Computed values

[HSE06 with spin–orbit coupling] AlSiS (space group R-3m), n-type carriers: Seebeck coefficient at 300 K (doping 1e+18 per cm³) = -550 μV/K, Seebeck coefficient at 300 K (doping 1e+19 per cm³) = -352 μV/K, Seebeck coefficient at 300 K (doping 1e+20 per cm³) = -164 μV/K, Seebeck coefficient at 300 K (doping 1e+21 per cm³) = -38 μV/K
[HSE06 with spin–orbit coupling] YSiTe₃ (space group P-31m), n-type carriers: Seebeck coefficient at 300 K (doping 1e+18 per cm³) = -489 μV/K, Seebeck coefficient at 300 K (doping 1e+19 per cm³) = -295 μV/K, Seebeck coefficient at 300 K (doping 1e+20 per cm³) = -129 μV/K, Seebeck coefficient at 300 K (doping 1e+21 per cm³) = -30 μV/K
[HSE06 with spin–orbit coupling] BaCa₂Bi₂ (space group P-3m1), p-type carriers: Seebeck coefficient at 300 K (doping 1e+18 per cm³) = 429 μV/K, Seebeck coefficient at 300 K (doping 1e+19 per cm³) = 244 μV/K, Seebeck coefficient at 300 K (doping 1e+20 per cm³) = 113 μV/K, Seebeck coefficient at 300 K (doping 1e+21 per cm³) = 64 μV/K
[r2SCAN with spin–orbit coupling] ZnAlON (space group Pmc2₁), p-type carriers: Seebeck coefficient at 300 K (doping 1e+18 per cm³) = 626 μV/K, Seebeck coefficient at 300 K (doping 1e+19 per cm³) = 428 μV/K, Seebeck coefficient at 300 K (doping 1e+20 per cm³) = 233 μV/K, Seebeck coefficient at 300 K (doping 1e+21 per cm³) = 65 μV/K
[r2SCAN with spin–orbit coupling] Mg₂SiO₄ (dimagnesium silicate) (space group P-3m1), n-type carriers: Seebeck coefficient at 300 K (doping 1e+18 per cm³) = -383 μV/K, Seebeck coefficient at 300 K (doping 1e+19 per cm³) = -194 μV/K, Seebeck coefficient at 300 K (doping 1e+20 per cm³) = -59 μV/K
[r2SCAN with spin–orbit coupling] TlBa₂SbO₆ (space group Fm-3m), n-type carriers (remark: The undoped crystal's own electrons and holes change the coefficient by 10 μV/K or more up to 10¹⁹ per cm³ at 600 K and up to 10¹⁹ at 900 K, and the second set's often at heavier doping and lower temperature too. Those values hang on the gap, and on giving electrons and holes the same relaxation time. r2SCAN usually makes a gap too narrow. HSE06 gives these bands a gap of 1.10 eV): Seebeck coefficient at 300 K (doping 1e+18 per cm³) = -216 μV/K, Seebeck coefficient at 300 K (doping 1e+19 per cm³) = -77 μV/K, Seebeck coefficient at 300 K (doping 1e+20 per cm³) = -22 μV/K
[r2SCAN with spin–orbit coupling] Bi₂MoO₆ (space group Cmce), p-type carriers (remark: The undoped crystal's own electrons and holes change the coefficient by 10 μV/K or more up to 10¹⁹ per cm³ at 600 K and up to 10²⁰ at 900 K, and the second set's often at heavier doping and lower temperature too. Those values, of which some even have their sign reversed, hang on the gap, and on giving electrons and holes the same relaxation time. r2SCAN usually makes a gap too narrow): Seebeck coefficient at 300 K (doping 1e+18 per cm³) = 740 μV/K, Seebeck coefficient at 300 K (doping 1e+19 per cm³) = 543 μV/K, Seebeck coefficient at 300 K (doping 1e+20 per cm³) = 346 μV/K, Seebeck coefficient at 300 K (doping 1e+21 per cm³) = 157 μV/K
[HSE06 with spin–orbit coupling] Ag(C₄H₄N₂)(NO₂) (space group C2/c), p-type carriers: Seebeck coefficient at 300 K (doping 1e+18 per cm³) = 641 μV/K, Seebeck coefficient at 300 K (doping 1e+19 per cm³) = 443 μV/K, Seebeck coefficient at 300 K (doping 1e+20 per cm³) = 249 μV/K, Seebeck coefficient at 300 K (doping 1e+21 per cm³) = 79 μV/K
[HSE06 with spin–orbit coupling] monoclinic lithium metastannate (space group C2/c), n-type carriers: Seebeck coefficient at 300 K (doping 1e+18 per cm³) = -388 μV/K, Seebeck coefficient at 300 K (doping 1e+19 per cm³) = -199 μV/K, Seebeck coefficient at 300 K (doping 1e+20 per cm³) = -62 μV/K
[HSE06 with spin–orbit coupling] SrBi₂O₄ (space group R-3m), p-type carriers: Seebeck coefficient at 300 K (doping 1e+18 per cm³) = 619 μV/K, Seebeck coefficient at 300 K (doping 1e+19 per cm³) = 420 μV/K, Seebeck coefficient at 300 K (doping 1e+20 per cm³) = 223 μV/K, Seebeck coefficient at 300 K (doping 1e+21 per cm³) = 67 μV/K
[r2SCAN with spin–orbit coupling] Dion–Jacobson RbLaNb₂O₇ (space group Imma), p-type carriers (remark: The holes are so heavy that they may hop rather than move in bands, which the calculation assumes): Seebeck coefficient at 300 K (doping 1e+18 per cm³) = 730 μV/K, Seebeck coefficient at 300 K (doping 1e+19 per cm³) = 532 μV/K, Seebeck coefficient at 300 K (doping 1e+20 per cm³) = 334 μV/K, Seebeck coefficient at 300 K (doping 1e+21 per cm³) = 147 μV/K
[HSE06 with spin–orbit coupling] Ba3Pt2ZrO9 (space group P63/mmc), electrons: Seebeck coefficient at 300 K (doping 1e+18 per cm³) = -639 μV/K, Seebeck coefficient at 300 K (doping 1e+19 per cm³) = -443 μV/K, Seebeck coefficient at 300 K (doping 1e+20 per cm³) = -262 μV/K, Seebeck coefficient at 300 K (doping 1e+21 per cm³) = -128 μV/K
[r2SCAN with spin–orbit coupling] Ba2BiTaO6 (space group C2/m), holes: Seebeck coefficient at 300 K (doping 1e+18 per cm³) = 487 μV/K, Seebeck coefficient at 300 K (doping 1e+19 per cm³) = 293 μV/K, Seebeck coefficient at 300 K (doping 1e+20 per cm³) = 129 μV/K, Seebeck coefficient at 300 K (doping 1e+21 per cm³) = 42 μV/K
[HSE06 with spin–orbit coupling] SrCaZnAsP (space group Cmc21), electrons: Seebeck coefficient at 300 K (doping 1e+18 per cm³) = -393 μV/K, Seebeck coefficient at 300 K (doping 1e+19 per cm³) = -204 μV/K, Seebeck coefficient at 300 K (doping 1e+20 per cm³) = -66 μV/K
[HSE06 with spin–orbit coupling] Zn₂TiO₄ (dizinc titanate) (space group Fd-3m), p-type carriers: Seebeck coefficient at 300 K (doping 1e+18 per cm³) = 642 μV/K, Seebeck coefficient at 300 K (doping 1e+19 per cm³) = 444 μV/K, Seebeck coefficient at 300 K (doping 1e+20 per cm³) = 252 μV/K, Seebeck coefficient at 300 K (doping 1e+21 per cm³) = 98 μV/K
[HSE06 with spin–orbit coupling] LaY3O6 (space group Ia-3), electrons: Seebeck coefficient at 300 K (doping 1e+18 per cm³) = -413 μV/K, Seebeck coefficient at 300 K (doping 1e+19 per cm³) = -221 μV/K, Seebeck coefficient at 300 K (doping 1e+20 per cm³) = -79 μV/K, Seebeck coefficient at 300 K (doping 1e+21 per cm³) = -19 μV/K